Simulation summary

Q: What does r2SCAN give for hexagonal Sc3Co2In4 in P-6?
A: The C11 is 141 GPa, the C12 is 53.2 GPa, the C13 is 56.8 GPa, the C33 is 129 GPa and the C44 is 69.9 GPa.

Q: What does r2SCAN with HSE06 band edges give for the O_{i} defect in monoclinic NaCa2IO6 in P2_1/c?
A: The E(2+/+) - E_VBM is 0.45 eV, the E_CBM - E(2+/+) is 4.44 eV, the E(+/0) - E_VBM is 1.40 eV, the donor ionization energy (+/0) is 3.49 eV, the acceptor ionization energy (0/-) is 3.86 eV and the E_CBM - E(0/-) is 1.03 eV.